BaBeUS₄ in P2₁/m, #11 / r2SCAN meta-GGA / magnitude of e²qQ/h at the Be site: 0.047 MHz / highest Be NQR frequency: 0.025 MHz
Ca₂HgBr₆ in C2/m, #12, atomically thin sheet, 2 layers / rVV10 / cleavage energy: 0.24 J/m²
TiAl₃ contact on AlGaN₂(101̄0) / r2SCAN meta-GGA / interface energy E_int: 0.77 J/m²
B19 VPt, +4.5% uniaxial strain along [001] / HSE06 hybrid DFT (remark: without LO-TO splitting) / ω_max(Γ): 236 cm^-1
Au₅In₆ in C2/m, #12 / r2SCAN meta-GGA / plasma energy ħω_p: 5.62 eV / root-mean-square Fermi velocity: 8.56 ×10⁵ m/s / λ × ρ_0: 14.3 ×10⁻¹⁶ Ω m² / plasma frequency along the direction where it is lowest: 5.05 eV / ω_p,max: 6.01 eV / ρλ product along the best axis: 12.9 ×10⁻¹⁶ Ω m²
Zr₆CoCu in I4/mmm, #139 / r2SCAN meta-GGA / Curie point T_c: 197 K / T_MF: 256 K / Weiss constant θ: 256 K / magnon bandwidth W: 204 meV
Y₃Ni₇B₂ in R3̄m, #166 / r2SCAN meta-GGA / optical reflectivity R at 450 nm: 52 % / optical reflectivity R at 550 nm: 53 % / optical reflectivity R at 633 nm: 56 % / optical reflectivity R at 650 nm: 57 %
CsCl(110) (Pm3̄m) on top of PtS(101) (P4₂/mmc) / r2SCAN+rVV10 with HSE06 band edges / barrier height for holes going from CsCl to PtS: -2.28 eV / barrier height for electrons going from PtS to CsCl: 2.74 eV
TiMo₃Si₈ in Pm, #6 / r2SCAN meta-GGA / mass density: 5.434 g cm⁻³ / average nearest-neighbor distance: 2.489 Å / cell length a: 6.110 Å / b lattice parameter: 3.295 Å / c-axis length: 8.506 Å / interaxial angle β in the conventional cell: 90.25 deg
K2AgGaF6 in Fm-3m / HSE06 hybrid DFT / calculated smallest direct band-gap energy E_g,dir: 4.27 eV / calculated electronic band gap E_g with SOC included: 4.22 eV
CaYCuSe₂S in Cmcm, #63, valence-band holes / HSE06+SOC / S (600 K, doping 1e+18 cm⁻³): 571 μV/K / S (600 K, doping 1e+19 cm⁻³): 376 μV/K / S (600 K, doping 1e+20 cm⁻³): 202 μV/K / S (600 K, doping 1e+21 cm⁻³): 90 μV/K
CsAg3Se2 in C2/m / r2SCAN+rVV10 / modulus of rigidity: 15 GPa / E: 38 GPa